When ZrSnO₃ (space group R3m) is calculated with r²SCAN, the magnetic moment is 0.00 μB per formula unit. When MoReTe₄ (space group P6̄m2) is calculated with r²SCAN (remark: doubtful; another spin order may be lower), the net moment is 0.98 μB/formula unit. We ran rev-vdW-DF2 on Th₂RuI₂ (space group P3̄m1) and found that its net moment per formula unit is 0.00 μB. When YRu2Ge2 (space group I4/mmm) is calculated with r2SCAN+rVV10, the magnetic moment is 0.00 μB/formula unit. When CuIn₁₁W₁₂O₄₈ (space group Cm) is calculated with r2SCAN+U (remark: the magnetic order is undecided), the net magnetisation is 10.00 μB per formula unit. When RuTe2 (space group Pa-3) is calculated with PBE, the total spin moment per formula unit is 0.00 μB. When HfRuGe (space group P6̄2m) is calculated with r²SCAN, the total magnetic moment is 0.00 μB/formula unit. When Er3InN (space group Pm-3m) is calculated with PBEsol (remark: other calculations of this phase find no net moment), the total spin moment per formula unit is 7.91 μB. We ran r²SCAN on Mn₄NiIr₃ (space group I4/mmm) (remark: another spin order may be lower) and found that its magnetic moment is 17.02 μB per formula unit. We ran HSE06 on Sm3AuO6 (space group P-1) (remark: 4f moments left out) and found that its magnetic moment is 0.00 μB per formula unit. We ran PBEsol on La₂NiPdMn₂Ge₄ (space group C222) (remark: another spin order may be lower) and found that its total spin moment is 7.00 μB/formula unit. When BaSrLuBiO₆ (space group Pc) is calculated with HSE06, the total magnetic moment per formula unit is 0.00 μB.